DFT results

GaInSb2 (space group P3m1) by PBE => cell volume V 134.1 Å³, number of formula units Z 1
Au5Cu (space group P4/mmm) by r²SCAN+SOC => cell volume V 98.32 Å³, number of formula units Z 1
spinel MnLi2Cl4 by r²SCAN+U+rVV10 => cell volume V (56 atoms) 1137 Å³
TcSrO3 (space group Pm-3m) by r2SCAN => cell volume V (5 atoms) 62.15 Å³, volume per atom 12.43 Å³
TaNbMo2Ir4Si4 (space group Pm) by SevenNet-l3i5 (machine-learned potential) => cell volume V 177.1 Å³, number of formula units Z 1, volume per atom 14.76 Å³
fluorite-type NiSi2 by vdW-DF => cell volume V 171.6 Å³, number of atoms in the cell 12, volume per atom 14.30 Å³
InBa3N (space group C2/m) by r²SCANh => cell volume V (20 atoms) 727.8 Å³
K2SiTe3 (space group P2_1/m) by r²SCAN+rVV10 => cell volume V (Z = 2) 429.7 Å³, volume per atom 35.81 Å³
Pb2Tl3Br8 (space group C2/m) by r²SCAN+rVV10 => cell volume V 924.8 Å³, number of atoms in the cell 26, volume per atom 35.57 Å³
Zr4Mg2C5 (space group P-3m1) by r2SCAN => cell volume V (Z = 1) 145.4 Å³
Ga4HgP4Se (space group R3m) by r2SCAN => cell volume V (hexagonal axes, 30 atoms) 650.3 Å³, volume per atom 21.68 Å³
Re2CaBaO6 (space group P4_2/nmc) by HSE06 => cell volume V (40 atoms) 499.2 Å³